DFT results

According to r²SCAN, Ba2Ca2Mg (I4/mmm) has an elastic shear modulus of 9.0 GPa, a Young's modulus E of 22.5 GPa, a negative ratio of transverse to axial strain of 0.25, a crystallographic density Dx of 2.66 g/cc, a bulk modulus B of 14.7 GPa and an elastic anisotropy (universal index) of 2.2. According to r²SCAN, Mn₃FeCo₄ (#123) has an elastic shear modulus of 117 GPa, a Young's modulus E of 296 GPa, a negative ratio of transverse to axial strain of 0.26, a crystallographic density Dx of 8.25 g/cc, a bulk modulus B of 205 GPa and an elastic anisotropy (universal index) of 0.22. At the r2SCAN+rVV10 level, Y₈SbAs₃Te₄ (#166) shows an elastic shear modulus of 44.7 GPa, a Young's modulus E of 111 GPa, a negative ratio of transverse to axial strain of 0.24, a crystallographic density Dx of 5.95 g/cc, a bulk modulus B of 71.8 GPa and an elastic anisotropy (universal index) of 1.1. According to r²SCAN, Ac₃Pd₁₂ThS₁₆ (#202) has an elastic shear modulus of 39 GPa and a Young's modulus E of 103 GPa. According to r²SCAN, Li2Ag5Ga (Pbam) has an elastic shear modulus of 26 GPa and a Young's modulus E of 70 GPa. At the r²SCAN level, Sc2RuAg (P4/mmm) shows an elastic shear modulus of 44.8 GPa, a Young's modulus E of 118 GPa, a negative ratio of transverse to axial strain of 0.32, a crystallographic density Dx of 6.83 g/cc, a bulk modulus B of 104 GPa and an elastic anisotropy (universal index) of 0.49. According to r2SCAN+rVV10, CH₄N₃Rb (rubidium guanidinate) (#62) has an elastic shear modulus of 13.6 GPa, a Young's modulus E of 35.2 GPa, a negative ratio of transverse to axial strain of 0.29, a crystallographic density Dx of 2.69 g/cc, a bulk modulus B of 28.3 GPa and an elastic anisotropy (universal index) of 1.2. According to r²SCAN, Mn₃Ni₄Sn (#166) has an elastic shear modulus of 52.9 GPa, a Young's modulus E of 142 GPa, a negative ratio of transverse to axial strain of 0.34, a crystallographic density Dx of 8.22 g/cc, a bulk modulus B of 150 GPa and an elastic anisotropy (universal index) of 5.2. At the r²SCAN level, Nb₇Fe₃B₈ (#191) shows an elastic shear modulus of 182 GPa, a Young's modulus E of 443 GPa, a negative ratio of transverse to axial strain of 0.21, a crystallographic density Dx of 7.56 g/cc, a bulk modulus B of 256 GPa and an elastic anisotropy (universal index) of 0.24. At the r²SCAN level, cubic beryllium nitride shows an elastic shear modulus of 201 GPa and a Young's modulus E of 465 GPa. According to r²SCAN, BaYPt2 (P4/mmm) has an elastic shear modulus of 27.5 GPa, a Young's modulus E of 73.3 GPa, a negative ratio of transverse to axial strain of 0.33, a crystallographic density Dx of 10.5 g/cc, a bulk modulus B of 73.0 GPa and an elastic anisotropy (universal index) of 0.54. According to r²SCAN, Nb₃FeB₇ (#63) has an elastic shear modulus of 212 GPa, a Young's modulus E of 512 GPa, a negative ratio of transverse to axial strain of 0.21, a crystallographic density Dx of 6.85 g/cc, a bulk modulus B of 294 GPa and an elastic anisotropy (universal index) of 0.00. At the r²SCAN level, Ti₅In₄Ga (#123) shows an elastic shear modulus of 62 GPa and a Young's modulus E of 153 GPa. At the r2SCAN+U level, CaLaFeMoO₆ (#7) shows an elastic shear modulus of 76 GPa and a Young's modulus E of 201 GPa. At the r2SCAN+U level, CsTlNi₂Cr₃O₁₂ (#198) shows an elastic shear modulus of 36 GPa and a Young's modulus E of 88 GPa. According to r²SCAN, Pt₅GaP (#123) has an elastic shear modulus of 73.9 GPa, a Young's modulus E of 201 GPa, a negative ratio of transverse to axial strain of 0.36, a crystallographic density Dx of 16.9 g/cc, a bulk modulus B of 237 GPa and an elastic anisotropy (universal index) of 0.92.